Within PBEsol, with HSE06's band energies, WSe2 (tungsten diselenide) (space group P-6m2) (carriers: electrons) is found to have a share of electron resistivity from LA and TA phonon scattering (nearest 5%) of 20 % and a DOS effective mass m*d of electrons with HSE06 band energies of 1.05 m_e.